{"compound": "BiFe2InO6", "space_group": "R3", "system": "at 600 K", "method": "r2SCAN+U", "phonon thermal conductivity (κph) [W/mK]": 2.4, "isotopically pure lattice thermal conductivity [W/mK]": 2.4, "polycrystalline lattice thermal conductivity (100 nm grain size) [W/mK]": 1.9, "phonon thermal diffusivity Dph [mm²/s]": 0.74, "constant-volume volumetric heat capacity ρc_v [MJ/(m³ K)]": 3.29, "anharmonic phonon linewidth as a percentage of phonon frequency (weighted by heat capacity)": 7.4}